Crystal & Space group & Method & Unit cell volume (4 atoms) [Å³] \\
\hline
AuGe & P63/mmc & MACE-MPA-0 (machine-learned potential) & 81.73 \\